Computed values

With r2SCAN+rVV10, we obtain for sodium lead neptunium sulfide (Na₂PbNp₃S₈) in No. 160 a Pb 6s electron count per atom (filled states) of 1.9, a DOS-weighted average of E − E_VBM over occupied Pb 6s states of -6.94 eV, a Pb 6p electron count per atom (filled states) of 1.4, a Np 6d electron count per atom (filled states) of 2.2, a Np 5f electron count per atom (filled states) of 3.9 and a DOS-weighted average of E − E_VBM over occupied Np 5f states of -0.88 eV. Calculations on intermetallic Ba₂PdIn₃ in No. 8 with r2SCAN yield an In 5p electron count per atom (filled states) of 2.4 and a centre of gravity of the occupied In 5p states with respect to the Fermi energy of -1.95 eV. With r2SCAN, we obtain for Hf₂ZrNi₄Bi₂Sb₂ in No. 121 a Hf 5d electron count per atom (filled states) of 3.1, a DOS-weighted average of E − E_VBM over occupied Hf 5d states of -2.46 eV, a Zr 4d electron count per atom (filled states) of 3.2, a DOS-weighted average of E − E_VBM over occupied Zr 4d states of -2.20 eV, a Ni 3d electron count per atom (filled states) of 8.9 and a DOS-weighted average of E − E_VBM over occupied Ni 3d states of -1.96 eV. With r2SCAN+rVV10, we obtain for AgCuHgGeSe₄ in No. 82 a Ge 4s electron count per atom (filled states) of 1.3, a centre of gravity of the occupied Ge 4s states with respect to the Fermi energy of -10.09 eV, a Ge 4p electron count per atom (filled states) of 2.2, a Se 4p electron count per atom (filled states) of 4.7 and a centre of gravity of the occupied Se 4p states with respect to the Fermi energy of -3.42 eV.